First-principles data

Crystal  Space group  Theory  Remark  Result
MgHg3ZnTe5  R3m  HISS  -  unit cell volume (hexagonal axes) 994.8 Å³; number of formula units Z 3
CsInBr2  C2/c  hybrid DFT (HSE06)  doubtful: it relaxed to a cell whose proportions differ from the given one's by over 8%  unit cell volume 726.4 Å³; number of formula units Z 4
In$_4$ScY$_3$O$_{12}$  Pm  r2SCAN+D3(BJ)  -  unit cell volume 251.6 Å³; number of formula units Z 1
Al$_2$SbAs  P$\bar{4}$m2  HSEsol  -  conventional cell volume 102.0 Å³; number of formula units Z 1
Cd$_3$MgTe$_4$  Amm2  DFT (PBE)  -  unit cell volume 572.6 Å³; number of formula units Z 2; volume per atom 35.79 Å³
Zn$_5$CdSe$_2$Te$_4$  P3m1  DFT (PBEsol)  -  unit cell volume 322.5 Å³; number of formula units Z 1
InScO$_3$  Pm$\bar{3}$m  DFT (PBEsol)  -  unit cell volume (5 atoms) 64.54 Å³; volume per atom 12.91 Å³
AuAgBr$_2$Cl$_2$  C2/c  vdW-DF3-opt2  -  volume of the conventional unit cell 615.8 Å³; number of atoms in the cell 24; volume per atom 25.66 Å³